compound & space group & system & functional & computed energy band gap [eV] \\
\hline
Y$_6$GeSe$_2$S$_3$ & C2/m, monoclinic & - & HSE06 & 0.00 \\
IrNiCu & I4mm, tetragonal & - & HISS & 0.00 \\
CdZnGeSe$_4$ & I$\bar{4}$, tetragonal & - & r²SCAN+rVV10 & 1.32 \\
Cd3BeO4 & Pnma & - & HSE06 & 1.83 \\
CaFeV(P2O7)2 & P1 & - & r²SCAN+U & 1.31 \\
(001) Ta$_5$W$_6$Mo surface & Immm, orthorhombic & slab thickness = 13.5 Å & HSE06 & 0.00 \\
orthorhombic Ba$_2$SiO$_4$ & Pnma, orthorhombic & - & HSE06 & 6.42 \\
Ga$_2$AlSbTe$_3$ & Cm, monoclinic & - & r²SCAN & 0.40 \\